| Compound | Space group | Method | Result |
|---|---|---|---|
| ScK$_2$BO$_4$ | I$\bar{4}$, No. 82 | DFT (PBEsol) | cell volume V (16 atoms) 222.4 Å³ |
| (C$_8$H$_{12}$N$_2$)(Br$_2$) | Immm, No. 71 | r2SCAN+D4 | cell volume V (Z = 2) 643.2 Å³ |
| SrMgSe2 | P4/mmm | DFT (r2SCAN) | cell volume V (Z = 1) 105.5 Å³ |
| Sn$_3$Zr$_3$N$_8$ | R$\bar{3}$m, No. 166 | PET-OMat-S (machine-learned potential) | cell volume V (hexagonal axes) 579.5 Å³; number of formula units Z 3 |
| SmO$_2$H | P2$_1$/m, No. 11 | DFT (r2SCAN) | cell volume V 95.84 Å³; number of formula units Z 2 |
| CoIrZr$_6$ | I4/mmm, No. 139 | DFT (PBEsol) | cell volume V (16 atoms) 308.3 Å³ |
| Cr$_2$InLuO$_8$ | P$\bar{3}$m1, No. 164 | SevenNet-l3i5 (machine-learned potential) | cell volume V 217.0 Å³; number of formula units Z 1 |
| Cr$_2$K$_3$CsF$_{12}$ | P$\bar{4}$m2, No. 115 | PBE+U | cell volume V 321.7 Å³; number of formula units Z 1; volume per atom 17.87 Å³ |
| Pd$_2$Sr$_2$GeSi | P4mm, No. 99 | DFT (r2SCAN) | cell volume V (6 atoms) 140.0 Å³ |
| MoNBr | C2/m, No. 12 | DFT (r2SCAN) | cell volume V 209.9 Å³; number of atoms in the cell 12 |
| SbOCl | C2/m | HSE06+D3 | cell volume V 251.3 Å³; number of atoms in the cell 12; volume per atom 20.94 Å³ |
| Al$_8$Zn$_5$ | I4/m, No. 87 | DFT (r2SCAN) | cell volume V (26 atoms) 403.5 Å³; volume per atom 15.52 Å³ |
| NiAu$_3$Mo | C2/c, No. 15 | DFT (r2SCAN) | cell volume V 314.9 Å³; number of formula units Z 4 |
| 2H-ZnSe | - | PET-OMAD-S (machine-learned potential) | cell volume V (4 atoms) 89.49 Å³ |
| K2Co3Se4 | Ibam | DFT (r2SCAN) | cell volume V (Z = 4) 880.2 Å³ |
| C$_7$N | R$\bar{3}$m, No. 166 | DFT (r2SCAN) | cell volume V (hexagonal axes) 429.1 Å³; number of formula units Z 6; volume per atom 8.940 Å³ |
| M-TaYO$_4$ | C2/c, No. 15 | DFT (r2SCAN) | cell volume V 294.3 Å³; number of atoms in the cell 24; volume per atom 12.26 Å³ |
| Ru$_2$ThGe$_2$ | I4/mmm, No. 139 | PET-OMat-S (machine-learned potential) | cell volume V 185.0 Å³; number of formula units Z 2; volume per atom 18.50 Å³ |
| Bi$_6$ZrHf$_2$Ca$_3$ | C2/m, No. 12 | DFT (PBEsol) | cell volume V 690.7 Å³; number of formula units Z 2 |
| Mo$_2$BaTeO$_9$ | P2$_1$, No. 4 | DFT (r2SCAN) | cell volume V 368.4 Å³; number of atoms in the cell 26 |
| MgRhB | F-43m | DFT (r2SCAN) | cell volume V 167.4 Å³; number of atoms in the cell 12; volume per atom 13.95 Å³ |
| CoFeAs | P4/nmm | DFT (PBEsol) | cell volume V (Z = 2) 71.97 Å³ |
| vacancy-ordered double perovskite PtCs$_2$Cl$_6$ | - | MACE-MPA-0 (machine-learned potential) | cell volume V (Z = 4) 1224 Å³ |
| Sn$_3$Sc$_3$Sr$_2$BaH$_3$ | R32, No. 155 | MACE-MPA-0 (machine-learned potential) | cell volume V (hexagonal axes) 870.1 Å³; number of atoms in the cell 36 |